DFT results

formula  symmetry  system  functional  remark  result
Bi6O12W  R-3  Cl substituting for O (Cl_O), 18f site at (0.04, 0.17, 0.88)  r²SCAN+rVV10 with HSE06 band edges  further charges may be stable  no. of unpaired electrons for defect charge +1 0.00; no. of unpaired electrons for defect charge 0 1
In6O12Te  R-3  Mg substituting for In (Mg_In)  r²SCAN with HSE06 band edges  -  no. of unpaired electrons for defect charge +2 1; no. of unpaired electrons for defect charge +1 0.00; no. of unpaired electrons for defect charge 0 1; no. of unpaired electrons for defect charge -1 0.00
CaO5SiTi  C2/c  Ca vacancy defect (Vac_Ca)  r²SCAN with HSE06 band edges  -  no. of unpaired electrons for defect charge +3 1; no. of unpaired electrons for defect charge +2 0.00; no. of unpaired electrons for defect charge +1 1; no. of unpaired electrons for defect charge -1 1; no. of unpaired electrons for defect charge -2 0.00
Ba4Ga2O7  P2_1/c  native Ga interstitial (Ga_i)  r²SCAN with HSE06 band edges  -  no. of unpaired electrons for defect charge +3 0.00; no. of unpaired electrons for defect charge +1 0.00; no. of unpaired electrons for defect charge -1 0.00; no. of unpaired electrons for defect charge -2 1; no. of unpaired electrons for defect charge -3 0.00
B4CaS7  Pmn2_1  Cl substituting for S (Cl_S), 4b site (0.12, 0.33, 0.47)  r²SCAN with HSE06 band edges  -  no. of unpaired electrons for defect charge +1 0.00; no. of unpaired electrons for defect charge 0 1; no. of unpaired electrons for defect charge -1 0.00
TiAs2O7  C2/c  Ti vacancy  r²SCAN with HSE06 band edges  further charges may be stable  no. of unpaired electrons for defect charge +4 0.00; no. of unpaired electrons for defect charge +2 0.00; no. of unpaired electrons for defect charge 0 0.00; no. of unpaired electrons for defect charge -2 2; no. of unpaired electrons for defect charge -4 0.00
Ca5Ge3O11  P-1  Li substituting for Ca (Li_Ca), crystallographic site 2i, (x, y, z) = (0.07, 0.45, 0.75)  r²SCAN with HSE06 band edges  -  no. of unpaired electrons for defect charge +1 0.00; no. of unpaired electrons for defect charge 0 1; no. of unpaired electrons for defect charge -1 0.00
Li2SnSe3  Cc  Al on Sn's site  r²SCAN+rVV10 with HSE06 band edges  -  no. of unpaired electrons for defect charge +1 0.00; no. of unpaired electrons for defect charge 0 1; no. of unpaired electrons for defect charge -1 0.00
GeO6SrTe  P312  Te antisite on the Ge site (Te_Ge)  r²SCAN with HSE06 band edges  further charges may be stable  no. of unpaired electrons for defect charge +2 0.00; no. of unpaired electrons for defect charge +1 1; no. of unpaired electrons for defect charge 0 0.00
ordered Mg0.5Zn0.5Se  Pmn2_1  Se antisite on the Zn site (Se_Zn)  r²SCAN+rVV10 with HSE06 band edges  -  no. of unpaired electrons for defect charge +2 0.00; no. of unpaired electrons for defect charge +1 1; no. of unpaired electrons for defect charge 0 0.00; no. of unpaired electrons for defect charge -1 1; no. of unpaired electrons for defect charge -2 0.00
Sr9Cu2Zn4O14  C2/m  Zn on Cu's site  r²SCAN with HSE06 band edges  -  no. of unpaired electrons for defect charge +1 0.00; no. of unpaired electrons for defect charge 0 1; no. of unpaired electrons for defect charge -1 0.00
CdF6Sn  R-3  native Cd interstitial (Cd_i)  r²SCAN with HSE06 band edges  further charges may be stable  no. of unpaired electrons for defect charge +2 0.00; no. of unpaired electrons for defect charge +1 1